Computed values

Task: estimate the PBEsol result for GaB2As2Sb in I-4m2, tetragonal.
Answer: K0 98 GPa

Q: What does r2SCAN give for ordered CaSe0.25S0.75 in P2/c, monoclinic (at 600 K)?
A: The median mean free path Λ of thermal energy carriers is 28 nm, the median phonon group velocity (heat-carrying modes) is 3.1 km s⁻¹ and the thermal-conductivity-weighted median phonon lifetime is 8.3 ps.